Calculated properties

* monoclinic InLiMg2Sb4 (space group Pc, no. 7): DFT-r2SCAN bulk modulus B0 36 GPa
* cubic AuSbSn (space group F-43m, no. 216): DFT (LDA) bulk modulus B0 86 GPa
* TaW4Mo (space group P-3m1): DFT-r2SCAN bulk modulus B0 294 GPa
* orthorhombic Ba2O3Pd (space group Immm, no. 71): r2SCAN+rVV10 bulk modulus B0 101 GPa
* CrNb2S6 (space group C2/m): r2SCAN+rVV10 bulk modulus B0 40 GPa
* tetragonal ordered BaZn2Ge1.5Si0.5 (space group P-4m2, no. 115): DFT-r2SCAN bulk modulus B0 62 GPa
* tetragonal AgCLa2Ru (space group P4/mmm, no. 123): DFT-r2SCAN bulk modulus B0 96 GPa
* hurlbutite (Be2CaO8P2): DFT-r2SCAN bulk modulus B0 93 GPa
* rhombohedral O6RhSr4 (space group R-3c, no. 167): DFT-r2SCAN bulk modulus B0 105 GPa
* monoclinic Ga2InSb3 (space group Cc, no. 9): DFT-r2SCAN bulk modulus B0 50 GPa
* DyYbMg6 (space group P4/mmm): DFT-r2SCAN bulk modulus B0 39 GPa
* monoclinic BiTeTi3 (space group P21/m, no. 11): DFT-r2SCAN bulk modulus B0 61 GPa
* orthorhombic Ca2CuO3 (space group Immm, no. 71): revPBE+D3 bulk modulus B0 116 GPa
* orthorhombic Al12CoMn (space group Amm2, no. 38): DFT-r2SCAN bulk modulus B0 107 GPa
* Ru3Co2Al5 (space group P2/m): DFT-PBEsol bulk modulus B0 207 GPa
* hexagonal ordered YTe0.25Se0.75 (space group P63/mmc, no. 194): DFT-r2SCAN bulk modulus B0 78 GPa